Computed values

[PBEsol] Zn2CdSeTe2 (P3m1): elastic constant C44 = 17.38 GPa, Poisson's ratio (Hill average) = 0.325, longitudinal speed of sound in a polycrystal = 3.656 km/s, transverse speed of sound in a polycrystal = 1.862 km/s, elastic Debye temperature = 204.5 K
[MACE-MPA-0 (machine-learned potential)] Sr2Al3Zn (R-3m): elastic constant C44 = 29.92 GPa, Poisson's ratio (Hill average) = 0.205, longitudinal speed of sound in a polycrystal = 4.666 km/s, transverse speed of sound in a polycrystal = 2.841 km/s, elastic Debye temperature = 327.6 K
[PET-OMat-S (machine-learned potential)] ScYCSe (R3m): elastic constant C44 = 56.90 GPa, Poisson's ratio (Hill average) = 0.226, longitudinal speed of sound in a polycrystal = 6.105 km/s, transverse speed of sound in a polycrystal = 3.633 km/s, elastic Debye temperature = 453.9 K
[MACE-MPA-0 (machine-learned potential)] Al3Li2NiY3 (P-62m): elastic constant C44 = 40.94 GPa, Poisson's ratio (Hill average) = 0.241, longitudinal speed of sound in a polycrystal = 4.994 km/s, transverse speed of sound in a polycrystal = 2.916 km/s, elastic Debye temperature = 352.5 K
[PET-OMat-S (machine-learned potential)] Mg5SSe4 (R3m): elastic constant C44 = 13.61 GPa, Poisson's ratio (Hill average) = 0.346, longitudinal speed of sound in a polycrystal = 4.755 km/s, transverse speed of sound in a polycrystal = 2.307 km/s, elastic Debye temperature = 260.0 K
[MACE-MPA-0+D3(BJ) (machine-learned potential)] NiSrTeO6 (P312): elastic constant C44 = 37.33 GPa, Poisson's ratio (Hill average) = 0.311, longitudinal speed of sound in a polycrystal = 5.565 km/s, transverse speed of sound in a polycrystal = 2.913 km/s, elastic Debye temperature = 409.1 K
[SevenNet-l3i5+D3(BJ) (machine-learned potential)] Ba2ScO3F (P4/nmm): elastic constant C44 = 33.03 GPa, Poisson's ratio (Hill average) = 0.285, longitudinal speed of sound in a polycrystal = 5.057 km/s, transverse speed of sound in a polycrystal = 2.772 km/s, elastic Debye temperature = 357.8 K
[GFN1-xTB (tight binding)] SnPb4Se2Te3 (R3m): elastic constant C44 = 113.4 GPa, Poisson's ratio (Hill average) = 0.280, longitudinal speed of sound in a polycrystal = 4.296 km/s, transverse speed of sound in a polycrystal = 2.374 km/s, elastic Debye temperature = 261.0 K
[EAM (force field)] NiCo2Ta (R-3m): elastic constant C44 = 66.55 GPa, Poisson's ratio (Hill average) = 0.339, longitudinal speed of sound in a polycrystal = 5.158 km/s, transverse speed of sound in a polycrystal = 2.545 km/s, elastic Debye temperature = 370.0 K
[PET-MAD-S 1.6 (machine-learned potential)] AlInCaTe4 (P4/nbm): elastic constant C44 = 15.17 GPa, Poisson's ratio (Hill average) = 0.281, longitudinal speed of sound in a polycrystal = 3.042 km/s, transverse speed of sound in a polycrystal = 1.680 km/s, elastic Debye temperature = 172.4 K
[PET-MAD-S 1.6 (machine-learned potential)] In2ZnTi3 (P4/mmm): elastic constant C44 = 65.47 GPa, Poisson's ratio (Hill average) = 0.287, longitudinal speed of sound in a polycrystal = 4.830 km/s, transverse speed of sound in a polycrystal = 2.639 km/s, elastic Debye temperature = 335.6 K
[EAM (force field)] Ni3Zr5 (P4/mmm): elastic constant C44 = 71.56 GPa, Poisson's ratio (Hill average) = 0.327, longitudinal speed of sound in a polycrystal = 4.893 km/s, transverse speed of sound in a polycrystal = 2.479 km/s, elastic Debye temperature = 318.9 K
[PET-OMat-S (machine-learned potential)] Ga2Pt2ScSr (P-3m1): elastic constant C44 = 20.94 GPa, Poisson's ratio (Hill average) = 0.350, longitudinal speed of sound in a polycrystal = 3.523 km/s, transverse speed of sound in a polycrystal = 1.691 km/s, elastic Debye temperature = 205.0 K
[rigid-ion Morse (force field)] Ba2SnGeO6 (P4/mmm): elastic constant C44 = 121.1 GPa, Poisson's ratio (Hill average) = 0.258, longitudinal speed of sound in a polycrystal = 6.431 km/s, transverse speed of sound in a polycrystal = 3.674 km/s, elastic Debye temperature = 516.3 K
[PBEsol] CuFr5O2Po (P4/mmm): elastic constant C44 = 3.80 GPa, Poisson's ratio (Hill average) = 0.348, longitudinal speed of sound in a polycrystal = 2.036 km/s, transverse speed of sound in a polycrystal = 0.983 km/s, elastic Debye temperature = 97.06 K
[SevenNet-0 (machine-learned potential)] CuTi3Zr3Se2 (P-62m): elastic constant C44 = 37.89 GPa, Poisson's ratio (Hill average) = 0.418, longitudinal speed of sound in a polycrystal = 4.482 km/s, transverse speed of sound in a polycrystal = 1.684 km/s, elastic Debye temperature = 217.6 K
[PET-OMat-S (machine-learned potential)] AlCu2Ni2 (I4/mmm): elastic constant C44 = 116.7 GPa, Poisson's ratio (Hill average) = 0.375, longitudinal speed of sound in a polycrystal = 5.279 km/s, transverse speed of sound in a polycrystal = 2.359 km/s, elastic Debye temperature = 349.6 K
[MACE-MPA-0 (machine-learned potential)] La3C (R-3m): elastic constant C44 = 4.67 GPa, Poisson's ratio (Hill average) = 0.348, longitudinal speed of sound in a polycrystal = 2.669 km/s, transverse speed of sound in a polycrystal = 1.288 km/s, elastic Debye temperature = 139.2 K
[MACE-MPA-0 (machine-learned potential)] HgVC4N4S4 (I-4) (remark: doubtful: it relaxed to a cell whose proportions differ from the given one's by over 8%): elastic constant C44 = 4.62 GPa, Poisson's ratio (Hill average) = 0.343, longitudinal speed of sound in a polycrystal = 3.213 km/s, transverse speed of sound in a polycrystal = 1.570 km/s, elastic Debye temperature = 183.7 K
[PET-MAD-S 1.6 (machine-learned potential)] Sn4In2CuAu (P3m1): elastic constant C44 = 11.92 GPa, Poisson's ratio (Hill average) = 0.385, longitudinal speed of sound in a polycrystal = 3.131 km/s, transverse speed of sound in a polycrystal = 1.356 km/s, elastic Debye temperature = 156.8 K
[PET-OMat-S (machine-learned potential)] SnHf8 (I4/mmm): elastic constant C44 = 67.88 GPa, Poisson's ratio (Hill average) = 0.294, longitudinal speed of sound in a polycrystal = 3.600 km/s, transverse speed of sound in a polycrystal = 1.943 km/s, elastic Debye temperature = 229.5 K
[MACE-MPA-0 (machine-learned potential)] CoLa2MgC (P4/mmm): elastic constant C44 = 27.22 GPa, Poisson's ratio (Hill average) = 0.313, longitudinal speed of sound in a polycrystal = 4.321 km/s, transverse speed of sound in a polycrystal = 2.253 km/s, elastic Debye temperature = 268.4 K
[SevenNet-0 (machine-learned potential)] TaMoRu3Co3 (P4mm): elastic constant C44 = 76.06 GPa, Poisson's ratio (Hill average) = 0.406, longitudinal speed of sound in a polycrystal = 5.116 km/s, transverse speed of sound in a polycrystal = 2.033 km/s, elastic Debye temperature = 289.4 K
[SevenNet-l3i5 (machine-learned potential)] In5Pd4Fe (P4/mmm): elastic constant C44 = 29.10 GPa, Poisson's ratio (Hill average) = 0.455